Calculated properties

r²SCAN+D4, averaged at 300 K gives trigonal Ge$_2$Sb$_2$Te$_5$ a mean hole mass of 0.11 mₑ.
r²SCAN, averaged at 300 K predicts that AgNbO$_3$ (space group R3c, no. 161) has a mean hole mass of 2.92 mₑ.
a calculation of effective masses (r²SCAN on HSE06+D3's structure, without spin-orbit coupling) gives SbSI (space group Pnma, no. 62) a mean hole mass of 0.79 mₑ, a density-of-states mass of the electrons of 1.20 mₑ, an electron mass in the lightest direction in r2SCAN of 0.22 mₑ, an electron mass in the heaviest direction of 1.80 mₑ, an electrons' distance to the next band at their edge of 0.08 eV and a density-of-states mass of the holes of 2.86 mₑ.
r²SCAN, averaged at 300 K gives Sr$_2$Mg$_2$AgP$_3$ (space group P6$_3$/mmc, no. 194) a mean hole mass of 0.366 mₑ.
r²SCAN, averaged at 300 K gives CrAsO$_4$ (space group Cmmm, no. 65) a mean hole mass of 2.75 mₑ.
r²SCAN+D4, averaged at 300 K gives NbS2Br2 (space group P-1) a mean hole mass of 3.11 mₑ.
r²SCAN+rVV10, averaged at 300 K gives SbO(AsO$_4$) (space group C2/c, no. 15) a mean hole mass of 4.34 mₑ.
r²SCAN, averaged at 300 K gives Na$_2$Sn$_2$O$_3$ (space group I2$_1$3, no. 199) a mean hole mass of 0.11 mₑ.